First-principles data

## rhombohedral ordered Hf0.75Zr0.25S2 (space group R-3m, rhombohedral), nanosheet, 2 layers
rev-vdW-DF2 results
cleaving energy: 0.29 J/m2

## monoclinic ordered GaSe0.75S0.25 (space group C2/m, monoclinic), nanosheet, 1 layer
r²SCAN+rVV10 results
cleaving energy: 0.24 J/m2

## monoclinic ordered ZrS0.5SeTe0.5 (space group Cm, monoclinic), nanosheet, 2 layers
rVV10 results
cleaving energy: 0.40 J/m2

## rhombohedral ZrSHCl (space group R3m, rhombohedral), nanosheet, 2 layers
r²SCAN+D3(BJ) results
cleaving energy: 0.43 J/m2

## monoclinic PdSnSe4 (space group P2/m, monoclinic), nanosheet, 1 layer
r²SCAN+D3(BJ) results
cleaving energy: 0.40 J/m2

## rhombohedral HfZrSnSe6 (space group R3, rhombohedral), nanosheet, 2 layers
r²SCAN+rVV10 results
cleaving energy: 0.29 J/m2

## triclinic AgSeO3 (space group P-1, triclinic), nanosheet, 1 layer
rev-vdW-DF2 results
cleaving energy: 0.31 J/m2

## RhTeBr (space group C2/m), sheet, 3 layers
r²SCAN+D3(BJ) results
cleaving energy: 0.36 J/m2

## HfPt2S6 (space group R-3), sheet, 3 layers
HSE06+D3 results
cleaving energy: 0.28 J/m2

## trigonal RhPCl2 (space group P3m1, trigonal), nanosheet, 3 layers
rVV10 results
cleaving energy: 0.40 J/m2

## monoclinic HgTeSe2 (space group C2/m, monoclinic), nanosheet, 2 layers
r²SCAN+D3(BJ) results
cleaving energy: 0.52 J/m2

## monoclinic Ge3AsP2 (space group C2/m, monoclinic), nanosheet, 2 layers
r²SCAN+D3(BJ) results
cleaving energy: 0.36 J/m2

## monoclinic TaSn3SSe7 (space group Pm, monoclinic), nanosheet, 1 layer
r²SCAN+D3(BJ) results
cleaving energy: 0.31 J/m2

## monoclinic InAlS3 (space group C2/m, monoclinic), nanosheet, 1 layer
MACE-MPA-0+D3(BJ) (machine-learned potential) results
cleaving energy: 0.31 J/m2

## monoclinic ordered Hf0.8Zr0.2Se2 (space group C2/m, monoclinic), nanosheet, 1 layer
r²SCAN+D3(BJ) results
cleaving energy: 0.34 J/m2

## rhombohedral CaPS3 (space group R-3, rhombohedral), nanosheet, 1 layer
HSE06+D3 results
cleaving energy: 0.18 J/m2

## ReSTe (space group P-1), sheet, 3 layers
r²SCAN+D3(BJ) results
cleaving energy: 0.46 J/m2

## monoclinic USbAsO6 (space group Cm, monoclinic), nanosheet, 2 layers
SevenNet-l3i5+D3(BJ) (machine-learned potential) results
cleaving energy: 0.70 J/m2

## rhombohedral CuP2BiSe6 (space group R-3, rhombohedral), nanosheet, 1 layer
rev-vdW-DF2 results
cleaving energy: 0.30 J/m2

## CaCdI4 (space group C2/m), sheet, 2 layers
r²SCAN+D3(BJ)+SOC results
cleaving energy: 0.19 J/m2

## rhombohedral BiSbSeTe2 (space group R-3m, rhombohedral), nanosheet, 1 layer
r²SCAN+D4 results
cleaving energy: 0.25 J/m2

## 1T-titanium disulfide, nanosheet, 3 layers
LDA results
cleaving energy: 0.42 J/m2

## rhombohedral PbSnSe2 (space group R3m, rhombohedral), nanosheet, 2 layers
rVV10 results
cleaving energy: 1.16 J/m2

## monoclinic Zr2NbSe6 (space group C2/m, monoclinic), nanosheet, 2 layers
r²SCAN+D3(BJ) results
cleaving energy: 0.37 J/m2

## orthorhombic GaSF (space group Pnnm, orthorhombic), nanosheet, 2 layers
rVV10 results
cleaving energy: 0.45 J/m2

## ZrS2 (space group R-3m), sheet, 2 layers
rVV10 results
cleaving energy: 0.36 J/m2

## monoclinic RhBr3 (rhodium(III) bromide) (space group C2/m, monoclinic), nanosheet, 1 layer
PET-MAD-S 1.6+D3(BJ) (machine-learned potential) results
cleaving energy: 0.26 J/m2

## trigonal LaGeI (space group P-3m1, trigonal), nanosheet, 1 layer
r²SCAN+D3(BJ) results
cleaving energy: 0.21 J/m2

## trigonal ordered Ga0.5Al0.5Se0.5S0.5 (space group P-3m1, trigonal), nanosheet, 1 layer
LDA results
cleaving energy: 0.15 J/m2

## WMoS2Se2 (space group P2/m), sheet, 3 layers
HSE06+D3 results
cleaving energy: 0.38 J/m2

## Pd3V2S8 (space group P-3m1), sheet, 2 layers
HSE06+D3 results
cleaving energy: 0.28 J/m2

## tetragonal UNI (space group P4/nmm, tetragonal), nanosheet, 2 layers
rVV10 results
cleaving energy: 0.37 J/m2